Simulation summary

Compound, Symmetry, Case, Method, Result
Ta7Ir6, R-3m, -, PBEsol, minimum optical phonon frequency ω_min at the Γ point (imaginary modes negative) -32.07 cm⁻¹
CaBiS3, C2/m, -, PBEsol, minimum optical phonon frequency ω_min at the Γ point (imaginary modes negative) 17.51 cm⁻¹; average ε∞ 9.432; directionally averaged long-wavelength refractive index 3.071
Ag4Ru5, I4/mmm, -, MACE-MPA-0 (machine-learned potential), minimum optical phonon frequency ω_min at the Γ point (imaginary modes negative) 39.54 cm⁻¹
NbMnRu2, P4/mmm, -, HSE06, minimum optical phonon frequency ω_min at the Γ point (imaginary modes negative) 142.2 cm⁻¹
BaSrAlGe, Amm2, -, PBEsol, minimum optical phonon frequency ω_min at the Γ point (imaginary modes negative) 78.59 cm⁻¹
CsCu2BiCl6, R-3, -, PBEsol, minimum optical phonon frequency ω_min at the Γ point (imaginary modes negative) 22.80 cm⁻¹; average ε∞ 3.642; directionally averaged long-wavelength refractive index 1.908; extraordinary minus ordinary refractive index -0.365
Al3PAsSb, P3m1, +2.4% biaxial strain in the (11-20) plane, r2SCAN, minimum optical phonon frequency ω_min at the Γ point (imaginary modes negative) 60.88 cm⁻¹; isotropic average of the lattice thermal conductivity tensor at 300 K 33.02 W/mK; in-plane (⊥ c) lattice thermal conductivity at 300 K 38.53 W/mK; phonon thermal conductivity along the c-axis at 300 K 21.99 W/mK; lattice thermal conductivity (κxx + κyy + κzz)/3 at 300 K with one isotope per element 33.72 W/mK
Pd3PtPb4, Pm, keeping the Pd3PtSn4 lattice, PBEsol, minimum optical phonon frequency ω_min at the Γ point (imaginary modes negative) 57.14 cm⁻¹
SnSi2Ge3, Cm, +1% (001) biaxial strain, GFN1-xTB (tight binding), minimum optical phonon frequency ω_min at the Γ point (imaginary modes negative) 53.68 cm⁻¹
HfPtS4, P-3m1, -, LDA, minimum optical phonon frequency ω_min at the Γ point (imaginary modes negative) 32.52 cm⁻¹
TiZrMo4, F-43m, -, MACE-MPA-0 (machine-learned potential), minimum optical phonon frequency ω_min at the Γ point (imaginary modes negative) 115.5 cm⁻¹
Sr2RuGa, R3m, +1.5% biaxial (0001) strain at constant perpendicular cell length, HSE06, minimum optical phonon frequency ω_min at the Γ point (imaginary modes negative) 70.23 cm⁻¹
YAsS2, Cm, -, r2SCAN, minimum optical phonon frequency ω_min at the Γ point (imaginary modes negative) 66.03 cm⁻¹
Al7As5Sb2, R3m, -, HSE06, minimum optical phonon frequency ω_min at the Γ point (imaginary modes negative) 37.63 cm⁻¹
RbAgH2Cl4, I222, -, MACE-MPA-0 (machine-learned potential), minimum optical phonon frequency ω_min at the Γ point (imaginary modes negative) -40.24 cm⁻¹
Ti4InSiC2, P-6m2, -, HSE12s, minimum optical phonon frequency ω_min at the Γ point (imaginary modes negative) 86.27 cm⁻¹